First-principles data

According to r²SCAN+rVV10, amorphous 75.7HfO2·13Al2O3·11.3MgO (remark: a learned potential made the glass) has a density of 7.957 g/cm³, a Young's modulus of 155.899 GPa, a mean coordination of the cations of 5.887, a mean bond length of 2.053 Å and a formation energy of -3.570 eV/atom. At the r2SCAN level, Cr3 O8 (space group Cmmm) shows a density of 3.88 g/cm³, an energy above competing phases of 270 meV/atom, a cohesive energy of 4.57 eV/atom and a states at Fermi level of 0.24 per eV per atom.